formula & space group & theory & result & observed \\
\hline
Mg3Ga8 & C2/m & DFT-r2SCAN & shear modulus 15.3 GPa; tensile modulus 42.2 GPa; Poisson ratio 0.38; density 5.20 g/cm^3; K 57.4 GPa; universal elastic anisotropy (AU) 0.98 & - \\
RaNiO3 & P63/mmc & r2SCAN+U & shear modulus 34 GPa; tensile modulus 90 GPa & - \\
Ca4RhO6 & R-3c & DFT-r2SCAN & shear modulus 52.6 GPa; tensile modulus 138 GPa; Poisson ratio 0.31; density 4.31 g/cm^3; K 119 GPa; universal elastic anisotropy (AU) 0.68 & - \\
Sc3ZrP4 & Cmmm & DFT-r2SCAN & shear modulus 78.0 GPa; tensile modulus 190 GPa; Poisson ratio 0.22; density 3.89 g/cm^3; K 113 GPa; universal elastic anisotropy (AU) 0.37 & - \\
sillimanite (Al2SiO5) & Pnma & r2SCAN+rVV10 & shear modulus 94 GPa; tensile modulus 240 GPa & shear modulus 92.9 GPa (sillimanite), Young's modulus 235.9 GPa (sillimanite) \\
La6PdGe2 & P-62m & DFT-r2SCAN & shear modulus 17.0 GPa; tensile modulus 45.7 GPa; Poisson ratio 0.34; density 6.82 g/cm^3; K 48.7 GPa; universal elastic anisotropy (AU) 0.51 & - \\
TiMo3Mn6Ge2 & P3m1 & DFT-r2SCAN & shear modulus 95 GPa; tensile modulus 235 GPa & - \\
YPt6Cu & P4/mmm & DFT-r2SCAN & shear modulus 67.9 GPa; tensile modulus 184 GPa; Poisson ratio 0.35; density 17.3 g/cm^3; K 209 GPa; universal elastic anisotropy (AU) 0.47 & - \\